Q: What does r²SCAN give for Ti2ON2 in P1?
A: The DOS effective mass m_d* of the conduction band is 0.90 mₑ, the conduction band effective density of states N_c at 300 K is 2.1e+19 cm⁻³, the energy of the next conduction band above the lowest one is 0.64 eV, the valence-band hole effective mass is 1.7 mₑ, the m*_DOS,h is 3.4 mₑ and the hole effective density of states (Nv) at 300 K is 1.6e+20 cm⁻³.